Computed values

Calculations on trigonal CsAlMo2O8 in P-3m1, No. 164 with r²SCAN shifted to the HSE06 gap yield an onset of direct absorption at 1 per μm of 5.59 eV, a theoretical onset above band gap of 0.17 eV, an onset of direct absorption at 10 per μm of 5.70 eV, a direct absorption at 589 nm of 0.00 per μm and an efficiency of an ideal solar cell 0.5 μm thick by direct absorption of 0.0 %.
With r²SCAN shifted to the HSE06 gap, we obtain for triclinic LiPuO2(PO4) in P-1, No. 2 an onset of direct absorption at 1 per μm of 3.26 eV, a theoretical onset above band gap of 0.10 eV, an onset of direct absorption at 10 per μm of 3.87 eV, a direct absorption at 589 nm of 0.00 per μm and an efficiency of an ideal solar cell 0.5 μm thick by direct absorption of 2.3 %.
With r²SCAN+rVV10 shifted to the HSE06 gap, we obtain for monoclinic Sb2F7 in P2_1/m, No. 11 an onset of direct absorption at 1 per μm of 5.49 eV, a theoretical onset above band gap of 0.14 eV, an onset of direct absorption at 10 per μm of 5.67 eV, a direct absorption at 589 nm of 0.00 per μm and an efficiency of an ideal solar cell 0.5 μm thick by direct absorption of 0.0 %.
Calculations on NaBaScF6 in P-31c with r²SCAN shifted to the HSE06 gap yield an onset of direct absorption at 1 per μm of 9.30 eV, a theoretical onset above band gap of 0.13 eV, an onset of direct absorption at 10 per μm of 9.40 eV, a direct absorption at 589 nm of 0.00 per μm and an efficiency of an ideal solar cell 0.5 μm thick by direct absorption of 0.0 %.
With r²SCAN shifted to the HSE06 gap, we obtain for monoclinic CaPbAc2O6 in P2_1/c, No. 14 an onset of direct absorption at 1 per μm of 4.27 eV, a theoretical onset above band gap of 0.45 eV, an onset of direct absorption at 10 per μm of 4.50 eV, a direct absorption at 589 nm of 0.00 per μm and an efficiency of an ideal solar cell 0.5 μm thick by direct absorption of 0.0 %.
Calculations on rhombohedral K6PuO6 in R-3, No. 148 with r²SCAN shifted to the HSE06 gap yield an onset of direct absorption at 1 per μm of 2.77 eV, a theoretical onset above band gap of 0.06 eV, an onset of direct absorption at 10 per μm of 4.20 eV, a direct absorption at 589 nm of 0.00 per μm and an efficiency of an ideal solar cell 0.5 μm thick by direct absorption of 1.5 %.
With r²SCAN+rVV10 shifted to the HSE06 gap, we obtain for monoclinic C10H10Br2N6O2Zn in P2_1/m, No. 11 an onset of direct absorption at 1 per μm of 3.40 eV, a theoretical onset above band gap of 0.15 eV, an onset of direct absorption at 10 per μm of 3.74 eV, a direct absorption at 589 nm of 0.00 per μm and an efficiency of an ideal solar cell 0.5 μm thick by direct absorption of 1.7 %.